Task: estimate the MACE-MPA-0 (machine-learned potential) result for Mg2Pd3Bi (C2/m).
Answer: cell volume V 214.0 Å³, number of atoms in the cell 12 and volume per atom 17.84 Å³

Task: estimate the r2SCAN+SOC result for RuIrNi₂Si₈ (P4/mmm).
Answer: volume of the unit cell (Z = 1) 168.0 Å³

Task: estimate the PET-OMat-S (machine-learned potential) result for Mg₄PdAl (I422).
Answer: unit cell volume (12 atoms) 238.7 Å³

Task: estimate the r2SCAN result for CuAu (Pmma).
Answer: cell volume V (Z = 2) 58.16 Å³ and volume per atom 14.54 Å³